Calculated properties

AlCr in P4/nmm
functional: DFT (LDA)
volume per atom: 12.5 Å^3/atom

C2/m CuNbO₃ (110)/Fm3̄m BaS (100)
functional: r²SCAN+rVV10
work of interfacial separation: 1.17 J/m2
minimum distance across the interface d_min: 2.61 Å
interface dipole Δ: 2.18 eV

ordered Ba₀.₂₅Ca₀.₇₅Al₂ in Cm, In_{Al} (site 2 of 4), 1 out of 24
functional: DFT (PBEsol)
density of states within about 0.4 eV of the Fermi energy: 0.515 states/eV per atom

Y₂ScCBi in P4/mmm
functional: DFT (r2SCAN)
DOS(E_F) (with SOC): 0.61 per eV per atom

Zn₃Au₄Sc₂ in C2/m
functional: DFT (r2SCAN)
mean Bader effective charge Q_B of Sc: 1.67 e
mean Bader effective charge Q_B of Au: -1.05 e
mean Bader effective charge Q_B of Zn: 0.28 e

HfLuON glass (31.7 at.% Hf, 7.9 at.% Lu, 30.2 at.% O and 30.2 at.% N)
functional: r²SCAN+rVV10
remark: a learned potential made the glass
specific heat capacity in the harmonic approximation at 100 K: 0.110 J/(g K)
specific heat capacity in the harmonic approximation at 150 K: 0.156 J/(g K)
specific heat capacity in the harmonic approximation at 200 K: 0.193 J/(g K)
specific heat capacity in the harmonic approximation at 250 K: 0.220 J/(g K)
specific heat capacity in the harmonic approximation at 300 K: 0.240 J/(g K)
specific heat capacity in the harmonic approximation at 400 K: 0.266 J/(g K)

PtRbCsH₂ in R3m, V_{Pt}, at the allowed chemical potentials that minimize its formation energy
functional: r²SCAN+rVV10 with HSE06 band edges
defect formation energy at mid-gap: 0.86 eV

BiSnNb in Fddd
functional: DFT (r2SCAN)
C_abs/V of a small sphere in water (400–700 nm): 9.3 μm²/μm³
C_abs/V of a small sphere in water (700–1350 nm): 3.6 μm²/μm³

Ni₅Th in P6/mmm
functional: DFT (r2SCAN)
incompressibility: 173 GPa

Nb₃Ba₂RbO₁₀ in P4/mmm
functional: r²SCAN shifted to the HSE06 gap
long-wavelength limit of the optical refractive index n_∞: 2.06
electronic contribution to the dielectric constant: 4.25
real refractive index (589 nm): 2.12
optical birefringence (λ → ∞): 0.023
Δn at 589 nm: 0.012
Abbe coefficient: 24

HfZrAs2S2 in Imm2, (100) surface, 3.6 Å film
functional: DFT (r2SCAN)
remark: doubtful: the gap is so narrow that the bands may be crossed or inverted
computed bandgap energy: 0.03 eV

Re₂MgBa₃N₆ in P3̄m1
functional: DFT (r2SCAN)
energy above the ground-state hull: 0.0 meV/atom
energy of cohesion: 5.19 eV atom⁻¹
mass per unit volume: 6.42 g cm⁻³
E_form (SOC): -0.880 eV atom⁻¹